First-principles data

| Compound | Space group | Functional | Result |
|---|---|---|---|
| palladium monoselenide | P4_2/m | r2SCAN | unit cell volume (16 atoms) 320.8 Å³ |
| Cr2OSBr2 | Pmm2 | rev-vdW-DF2 | conventional cell volume 120.9 Å³; number of formula units Z 1 |
| NdOF | Pnma | r2SCAN+rVV10 | unit-cell volume (12 atoms) 164.8 Å³ |
| ordered Mg0.5Cd0.5S | Pna2_1 | r2SCAN | unit cell volume (16 atoms) 383.8 Å³ |
| Th3Ni3Sb4 | I-43d | r2SCAN | volume of the conventional unit cell 890.0 Å³; number of atoms in the cell 40 |
| Sr5Rh2 | C2/c | r2SCAN | volume of the conventional unit cell (28 atoms) 959.0 Å³; volume per atom 34.25 Å³ |
| FeB-type YPt | - | PBE+D3 | cell volume (8 atoms) 172.2 Å³ |
| cubic SrTiO3 | Pm-3m | PBEsol | volume of the conventional unit cell (5 atoms) 59.13 Å³ |
| VNb2CN2 | C2 | PET-MAD-S 1.6 (machine-learned potential) | volume of the conventional unit cell 124.8 Å³; number of atoms in the cell 12; volume per atom 10.40 Å³ |
| TaV4WC6 | P-6 | r2SCAN | conventional cell volume 118.5 Å³; number of atoms in the cell 12; volume per atom 9.872 Å³ |
| Hf2TiPt9 | P-3m1 | MACE-MPA-0 (machine-learned potential) | volume of the conventional unit cell (12 atoms) 192.0 Å³ |
| WPd5Pt3 | Imm2 | EAM (force field) | cell volume (18 atoms) 271.9 Å³ |
| Mg2Zn2S3Te | P3m1 | MS0 | unit-cell volume 188.2 Å³; number of formula units Z 1 |
| CsErZnTe3 | Cmcm | r2SCAN+rVV10 | unit-cell volume 841.0 Å³; number of atoms in the cell 24; volume per atom 35.04 Å³ |
| La4NiSb5 | P1 | r2SCAN+rVV10 | unit cell volume (10 atoms) 331.1 Å³ |
| CoNiGe2 | Pmc2_1 | LDA | unit cell volume (Z = 2) 100.2 Å³; volume per atom 12.52 Å³ |
| Ba4Mo5O15 | P4/m | PBEsol | cell volume V 312.7 Å³; number of formula units Z 1 |
| La4IrAu2 | C2/m | r2SCAN | conventional cell volume 428.0 Å³; number of atoms in the cell 14 |
| layered perovskite rubidium lanthanum tantalate | - | r2SCAN+rVV10 | conventional cell volume (11 atoms) 166.5 Å³ |
| W3Al | Pm-3n | PBEsol | volume of the unit cell 121.5 Å³; number of atoms in the cell 8 |
| Na2ZnSnSSe3 | Cm | r2SCAN | unit cell volume (16 atoms) 402.8 Å³; volume per atom 25.17 Å³ |
| TlGaSiF6 | P3m1 | r2SCAN | unit cell volume (9 atoms) 138.6 Å³ |
| Sr2HfTiO6 | P4/mmm | MACE-MPA-0 (machine-learned potential) | unit cell volume 132.1 Å³; number of formula units Z 1 |
| L12 HfPt3 | - | r2SCAN+rVV10 | unit cell volume 63.65 Å³; number of formula units Z 1 |
| infinite-layer CaFeO2 | P4/mmm | PBE | unit-cell volume 47.66 Å³; number of atoms in the cell 4 |
| Pd2Ge | I4/mmm | PBEsol | volume of the unit cell (6 atoms) 96.82 Å³ |
| Cs3LuBr6 | Fm-3m | PBEsol | volume of the conventional unit cell (40 atoms) 1759 Å³ |
| Ta4RuAl11 | C222 | MACE-MPA-0 (machine-learned potential) | unit cell volume 493.3 Å³; number of formula units Z 2; volume per atom 15.42 Å³ |
| CuPt-ordered InP0.5As0.5 | - | r2SCAN | volume of the conventional unit cell (hexagonal axes) 323.7 Å³; number of atoms in the cell 12 |
| ZnCd3Hg6S2Te8 | Cm | PBEsol | volume of the conventional unit cell 1272 Å³; number of atoms in the cell 40 |
| F | I4/m | PET-OMat-S+D3(BJ) (machine-learned potential) | cell volume V 271.7 Å³; number of atoms in the cell 16 |
| ScCuGa2 | Cmcm | r2SCAN | volume of the unit cell 253.8 Å³; number of formula units Z 4 |